Simulation summary

crystal & symmetry & method & result \\
\hline
Al$_2$Ga$_2$Ba & I4/mmm, no. 139 & DFT-r2SCAN & unit-cell volume 224.4 Å³; number of formula units Z 2; volume per atom 22.44 Å³ \\
Ni$_2$Nb & Fd$\bar{3}$m, no. 227 & vdW-DF & unit-cell volume 324.2 Å³; number of formula units Z 8; volume per atom 13.51 Å³ \\
AlSc$_6$B$_{10}$S$_2$ & P$\bar{6}$m2, no. 187 & DFT-r2SCAN & unit-cell volume (Z = 1) 213.2 Å³; volume per atom 11.22 Å³ \\
W6Ir5Pt & Pmm2 & DFT-r2SCAN & unit-cell volume (12 atoms) 180.0 Å³ \\